DFT results

1. SnGe9 in I-4m2: r2SCAN+rVV10 enthalpy of formation 0.03 eV per atom